Calculated properties

[DFT (r2SCAN)] BaTaVO6 (P3) (remark: signs depend on the cell's orientation): electrons' part of the Pockels coefficient (r51) = 0.83 pm/V, electrons' part of the Pockels coefficient (r22) = 1.09 pm/V, electrons' part of the Pockels coefficient (r11) = -1.12 pm/V, electrons' part of the Pockels coefficient (r13) = 0.58 pm/V, electrons' part of the Pockels coefficient (r33) = -1.20 pm/V, electrons' part of the Pockels coefficient (r41) = 0.00 pm/V
[DFT (r2SCAN)] MgZn2O3 (Imm2) (remark: signs depend on the cell's orientation): electrons' part of the Pockels coefficient (r42) = -1.54 pm/V, electrons' part of the Pockels coefficient (r51) = 1.65 pm/V, electrons' part of the Pockels coefficient (r23) = -1.53 pm/V, electrons' part of the Pockels coefficient (r13) = 1.61 pm/V, electrons' part of the Pockels coefficient (r33) = 0.11 pm/V
[DFT (r2SCAN)] FeSi4As4 (P1) (remark: signs depend on the cell's orientation): electrons' part of the Pockels coefficient (r53) = -0.31 pm/V, electrons' part of the Pockels coefficient (r12) = 0.14 pm/V, electrons' part of the Pockels coefficient (r32) = 0.08 pm/V, electrons' part of the Pockels coefficient (r62) = -0.10 pm/V, electrons' part of the Pockels coefficient (r11) = 0.25 pm/V, electrons' part of the Pockels coefficient (r31) = -0.32 pm/V
[DFT (r2SCAN)] Bi2ZnB2O7 (Pba2) (remark: signs depend on the cell's orientation): electrons' part of the Pockels coefficient (r23) = 0.36 pm/V, electrons' part of the Pockels coefficient (r33) = -0.04 pm/V, electrons' part of the Pockels coefficient (r51) = 0.03 pm/V, electrons' part of the Pockels coefficient (r13) = 0.03 pm/V, electrons' part of the Pockels coefficient (r42) = 0.34 pm/V
[DFT (r2SCAN)] Al4CO4 (Cmc21) (remark: signs depend on the cell's orientation): electrons' part of the Pockels coefficient (r33) = 0.51 pm/V, electrons' part of the Pockels coefficient (r23) = -0.02 pm/V
[DFT (r2SCAN)] Zn3TeO6 (R3) (remark: signs depend on the cell's orientation): electrons' part of the Pockels coefficient (r33) = -0.24 pm/V, electrons' part of the Pockels coefficient (r13) = -0.17 pm/V, electrons' part of the Pockels coefficient (r11) = 0.43 pm/V, electrons' part of the Pockels coefficient (r22) = 0.06 pm/V, electrons' part of the Pockels coefficient (r51) = -0.18 pm/V, electrons' part of the Pockels coefficient (r41) = 0.00 pm/V
[DFT (r2SCAN)] CuAlSiSe4 (I-4) (remark: signs depend on the cell's orientation): electrons' part of the Pockels coefficient (r41) = 1.63 pm/V, electrons' part of the Pockels coefficient (r63) = 1.68 pm/V, electrons' part of the Pockels coefficient (r51) = -1.52 pm/V, electrons' part of the Pockels coefficient (r13) = -1.57 pm/V
[DFT (r2SCAN)] CdBeS2 (Pna21) (remark: signs depend on the cell's orientation): electrons' part of the Pockels coefficient (r33) = 1.60 pm/V, electrons' part of the Pockels coefficient (r23) = -0.81 pm/V, electrons' part of the Pockels coefficient (r42) = -0.81 pm/V, electrons' part of the Pockels coefficient (r51) = -0.43 pm/V, electrons' part of the Pockels coefficient (r13) = -0.45 pm/V
[r²SCAN and r²SCAN+rVV10] HgAsP (R3m) (remark: signs depend on the cell's orientation): electrons' part of the Pockels coefficient (r33) = -1.40 pm/V, electrons' part of the Pockels coefficient (r51) = -1.03 pm/V, electrons' part of the Pockels coefficient (r22) = 1.23 pm/V, electrons' part of the Pockels coefficient (r13) = -0.74 pm/V
[DFT (r2SCAN)] Ta2Ru3Sn2 (R3m) (remark: signs depend on the cell's orientation): electrons' part of the Pockels coefficient (r33) = -1.64 pm/V, electrons' part of the Pockels coefficient (r51) = 0.38 pm/V, electrons' part of the Pockels coefficient (r13) = 0.36 pm/V, electrons' part of the Pockels coefficient (r22) = -0.09 pm/V
[r²SCAN and r²SCAN+rVV10] AgAlGeTe4 (I-4) (remark: signs depend on the cell's orientation): electrons' part of the Pockels coefficient (r41) = -6.94 pm/V, electrons' part of the Pockels coefficient (r63) = -7.13 pm/V, electrons' part of the Pockels coefficient (r51) = 2.75 pm/V, electrons' part of the Pockels coefficient (r13) = 2.82 pm/V
[r²SCAN and r²SCAN+rVV10] Sr2MgSbAs (Cmc21) (remark: signs depend on the cell's orientation): electrons' part of the Pockels coefficient (r33) = 0.17 pm/V, electrons' part of the Pockels coefficient (r42) = 0.41 pm/V, electrons' part of the Pockels coefficient (r23) = 0.42 pm/V, electrons' part of the Pockels coefficient (r51) = -0.19 pm/V, electrons' part of the Pockels coefficient (r13) = -0.19 pm/V
[DFT (r2SCAN)] cubic K2Sn2O3 (remark: signs depend on the cell's orientation): electrons' part of the Pockels coefficient (r41) = 0.29 pm/V
[DFT (r2SCAN)] Bi12SiO20 (I23) (remark: signs depend on the cell's orientation): electrons' part of the Pockels coefficient (r41) = 0.61 pm/V
[DFT (r2SCAN)] CuGaSnS4 (I-4) (remark: signs depend on the cell's orientation): electrons' part of the Pockels coefficient (r63) = 1.65 pm/V, electrons' part of the Pockels coefficient (r41) = 1.75 pm/V, electrons' part of the Pockels coefficient (r13) = -1.87 pm/V, electrons' part of the Pockels coefficient (r51) = -1.99 pm/V
[DFT (r2SCAN)] Y3CuSiS7 (P63) (remark: signs depend on the cell's orientation): electrons' part of the Pockels coefficient (r33) = -0.55 pm/V, electrons' part of the Pockels coefficient (r13) = -0.02 pm/V, electrons' part of the Pockels coefficient (r51) = -0.02 pm/V, electrons' part of the Pockels coefficient (r41) = 0.00 pm/V